Q: What does r2SCAN give for Zr2ON2 (C2/m)?
A: The unit cell volume is 365.1 Å³, the number of atoms in the cell is 30 and the volume per atom is 12.17 Å³.

Q: What does r2SCAN give for cubic Hf3 Sn1 (No. 221)?
A: The unit cell volume is 86.10 Å³ and the number of atoms in the cell is 4.

Q: What does HSE06 give for tetragonal Al1 Cu1 Ti2 (No. 123)?
A: The unit cell volume is 60.53 Å³ and the number of formula units Z is 1.

Task: estimate the revPBE+D3 result for n = 2 Ruddlesden–Popper Sr3Ti2O7.
Answer: unit cell volume (Z = 2) 310.1 Å³

Q: What does r2SCAN give for Ta2ZnAl3 (P63/mmc)?
A: The unit cell volume is 182.4 Å³ and the number of formula units Z is 2.

Q: What does r2SCAN give for rhombohedral Ga1 Mo6 N2 Zn3 (No. 155)?
A: The unit cell volume (hexagonal axes, Z = 6) is 935.3 Å³ and the volume per atom is 12.99 Å³.

Q: What does r²SCAN+rVV10 give for triclinic Al2 C1 O5 (No. 2)?
A: The unit cell volume is 162.2 Å³ and the number of atoms in the cell is 16.

Q: What does MACE-MPA-0 (machine-learned potential) give for hexagonal Cs1 I3 Ti1 (No. 194)?
A: The unit cell volume (Z = 2) is 413.6 Å³.

Q: What does HSE06 give for orthorhombic Cs1 Na1 S2 (No. 44)?
A: The unit cell volume (8 atoms) is 307.3 Å³.

Task: estimate the r2SCAN result for hexagonal Sb1 Sc1 (No. 194).
Answer: unit cell volume 104.3 Å³ and number of formula units Z 2

Q: What does r2SCAN give for tetragonal Au1 Ce1 Sb2 (No. 129)?
A: The unit cell volume (8 atoms) is 203.4 Å³ and the volume per atom is 25.43 Å³.

Task: estimate the r2SCAN result for hexagonal Ir1 Ru1 (No. 187).
Answer: unit cell volume 27.70 Å³ and number of atoms in the cell 2